First-principles data

r²SCAN run on Y6As2P3Te [No. 12] finished: luminous transmittance T_lum for a 10 nm thin film = 42 %, width of the hyperbolic frequency range = 0.00 eV, average interband ε₂ between 800 and 2500 nm = 0.73
r²SCAN run on GdRh2In [No. 123] finished: luminous transmittance T_lum for a 10 nm thin film = 23 %, width of the hyperbolic frequency range = 0.00 eV, average interband ε₂ between 800 and 2500 nm = 35
r²SCAN run on CaZr5N6 [No. 12] finished: luminous transmittance T_lum for a 10 nm thin film = 81 %, width of the hyperbolic frequency range = 0.00 eV, average interband ε₂ between 800 and 2500 nm = 25
r2SCAN+rVV10 run on Cs2CaInSb2 [No. 72] finished: luminous transmittance T_lum for a 10 nm thin film = 49 %, width of the hyperbolic frequency range = 0.40 eV, average interband ε₂ between 800 and 2500 nm = 3.9
r²SCAN run on T′-La2PdO4 finished: luminous transmittance T_lum for a 10 nm thin film = 88 %, width of the hyperbolic frequency range = 0.59 eV, average interband ε₂ between 800 and 2500 nm = 0.56